Compound; Symmetry; Functional; Result
Zr2CrB6; P6/mmm; r2SCAN+SOC; zirconium orbital moment m_orb for S ∥ c -0.002 μB
cubic LaCrO3 (lanthanum chromium oxide); Pm-3m; r2SCAN+SOC; μ_orb of Cr (spins ∥ a) -0.021 μB
tetragonal Pt2MnIn intermetallic; I4/mmm; r2SCAN+SOC; μ_orb of Pt (spins ∥ a) 0.022 μB
SrFeRuAs2; I-4m2; r2SCAN+SOC; "m_orb(Ru) for M ∥ [1 −1 0] 0.011 μB; m_orb(Ru) for M ∥ [110] -0.004 μB"
tetragonal Fe2Co4Ga2C (iron cobalt gallium carbide); I4/mmm; r2SCAN+SOC; "cobalt orbital moment m_orb for S ∥ c 0.031 μB; μ_orb of Co (spins ∥ a) 0.051 μB; μ_orb of C (spins ∥ a) 0.000 μB"
tetragonal Mn2NiPd9 intermetallic; P4/mmm; r2SCAN+SOC; "manganese orbital moment m_orb for S ∥ c 0.005 μB; nickel orbital moment m_orb for S ∥ c 0.100 μB; μ_orb of Mn (spins ∥ a) 0.006 μB; μ_orb of Ni (spins ∥ a) 0.113 μB"
tetragonal BaYFe2O5 (barium yttrium iron oxide); P4/mmm; r2SCAN+SOC; "iron orbital moment m_orb for S ∥ c 0.012 μB; μ_orb of Fe (spins ∥ a) 0.038 μB"
rhombohedral Mg2Co3Ge (magnesium cobalt germanide); R-3m; r2SCAN+SOC; "cobalt orbital moment m_orb for S ∥ c 0.085 μB; μ_orb of Co (spins ∥ a) 0.062 μB"
CsCu2TcCl8; C2/m; r2SCAN+SOC; "copper orbital moment m_orb for the [0.45 0 1] spin direction 0.005 μB; technetium orbital moment m_orb for the [0.45 0 1] spin direction -0.027 μB; m_orb(Cu) for M ∥ [3 0 −1] 0.058 μB; m_orb(Tc) for M ∥ [3 0 −1] -0.026 μB"
hexagonal ZrMnAs (zirconium manganese arsenide); P-62m; r2SCAN+SOC; "μ_orb of Zr (spins ∥ a) -0.002 μB; zirconium orbital moment m_orb for S ∥ c -0.004 μB"
rhombohedral Sc3Ni8Pt intermetallic; R3m; r2SCAN+SOC; "platinum orbital moment m_orb for S ∥ c 0.032 μB; μ_orb of Pt (spins ∥ a) 0.035 μB"
ZrCrAl6; P4/mmm; r2SCAN+SOC; zirconium orbital moment m_orb for S ∥ c -0.001 μB
orthorhombic CrFeRuAl intermetallic; Imm2; r2SCAN+SOC; "Fe orbital moment for magnetization along the b axis 0.056 μB; μ_orb of Fe (spins ∥ a) 0.057 μB"
orthorhombic LaYCoCu intermetallic; Amm2; r2SCAN+SOC; "cobalt orbital moment m_orb for S ∥ c 0.062 μB; La orbital moment for magnetization along the b axis -0.003 μB; Co orbital moment for magnetization along the b axis 0.060 μB"
TaWFe4; F-43m; r2SCAN+SOC; "μ_orb of Ta (spins ∥ a) 0.008 μB; μ_orb of W (spins ∥ a) -0.073 μB; μ_orb of Fe (spins ∥ a) 0.060 μB"
Y6CoZn5; Immm; r2SCAN+SOC; "Co orbital moment for magnetization along the b axis 0.062 μB; μ_orb of Co (spins ∥ a) 0.062 μB"
Cu3MnS4; P-43m; r2SCAN+SOC; "copper orbital moment m_orb for S ∥ c 0.010 μB; μ_orb of Cu (spins ∥ a) 0.006 μB"
Ca3Ni6Pd2Pt; R-3m; r2SCAN+SOC; "nickel orbital moment m_orb for S ∥ c 0.038 μB; palladium orbital moment m_orb for S ∥ c 0.008 μB; platinum orbital moment m_orb for S ∥ c 0.019 μB; μ_orb of Ni (spins ∥ a) 0.039 μB; μ_orb of Pd (spins ∥ a) 0.011 μB; μ_orb of Pt (spins ∥ a) 0.026 μB"
rhombohedral TiV3Se8 (titanium vanadium selenide); R-3m; r2SCAN+SOC; "titanium orbital moment m_orb for S ∥ c 0.003 μB; vanadium orbital moment m_orb for S ∥ c -0.027 μB; μ_orb of Ti (spins ∥ a) -0.001 μB; μ_orb of V (spins ∥ a) -0.020 μB"
monoclinic LiVO2 (lithium vanadium oxide); C2/m; r2SCAN+SOC; V orbital moment for magnetization along the b axis -0.037 μB
NbCrGe; P-62m; r2SCAN+SOC; μ_orb of Nb (spins ∥ a) -0.008 μB
cubic Fe3AuN (iron gold nitride); Pm-3m; r2SCAN+SOC; "μ_orb of Fe (spins ∥ a) 0.044 μB; μ_orb of Au (spins ∥ a) 0.063 μB; μ_orb of N (spins ∥ a) 0.003 μB"
tetragonal V4NiPt5 intermetallic; P4/mmm; r2SCAN+SOC; "nickel orbital moment m_orb for S ∥ c 0.056 μB; μ_orb of Ni (spins ∥ a) 0.053 μB"
cubic Cs2NaGdBr6 (cesium sodium gadolinium bromide); Fm-3m; r2SCAN+SOC; μ_orb of Gd (spins ∥ a) 0.016 μB
Hf2CrB6; P6/mmm; r2SCAN+SOC; chromium orbital moment m_orb for S ∥ c 0.032 μB
triclinic AgCrF6 (silver chromium fluoride); P-1; r2SCAN+SOC; "silver orbital moment m_orb for the [1 0.41 0.33] spin direction 0.049 μB; chromium orbital moment m_orb for the [1 0.41 0.33] spin direction -0.033 μB; silver orbital moment m_orb for the [−0.26 −0.08 1] spin direction 0.075 μB; chromium orbital moment m_orb for the [−0.26 −0.08 1] spin direction -0.021 μB"
tetragonal CoZn intermetallic; P4/nmm; r2SCAN+SOC; "cobalt orbital moment m_orb for S ∥ c 0.069 μB; μ_orb of Co (spins ∥ a) 0.075 μB"
rhombohedral Cu2CoTi3S8 (copper cobalt titanium sulfide); R-3m; r2SCAN+SOC; "copper orbital moment m_orb for S ∥ c 0.002 μB; titanium orbital moment m_orb for S ∥ c -0.003 μB; μ_orb of Cu (spins ∥ a) 0.004 μB; μ_orb of Ti (spins ∥ a) -0.003 μB"
tetragonal Mn2Co intermetallic; I4/mmm; r2SCAN+SOC; "cobalt orbital moment m_orb for S ∥ c 0.046 μB; Co orbital moment for magnetization along the b axis 0.050 μB"
monoclinic Fe2CoNi8 intermetallic; C2/m; r2SCAN+SOC; Co orbital moment for magnetization along the b axis 0.061 μB
cubic In3CrF6 (indium chromium fluoride); Fm-3m; r2SCAN+SOC; "m_orb(Cr) for M ∥ [1 1 −1] -0.026 μB; m_orb(Cr) for M ∥ [1 −1 0] -0.026 μB"
tetragonal CoRh2InB (cobalt rhodium indium boride); P4/mmm; r2SCAN+SOC; "Co orbital moment for magnetization along the b axis 0.027 μB; Rh orbital moment for magnetization along the b axis -0.003 μB"